DFT results

r2SCAN+rVV10 predicts that SrPb2MgCl8 (P2/m) has a volume of 29 Å³ per atom.
r2SCAN+rVV10 predicts that amorphous Al91Si9 oxide (remark: a learned potential made the glass) has a harmonic heat capacity (100 K) of 0.218 J/(g K), a harmonic heat capacity (150 K) of 0.391 J/(g K), a harmonic heat capacity (200 K) of 0.546 J/(g K), a harmonic heat capacity (250 K) of 0.675 J/(g K), a harmonic heat capacity (300 K) of 0.778 J/(g K) and a harmonic heat capacity (400 K) of 0.922 J/(g K).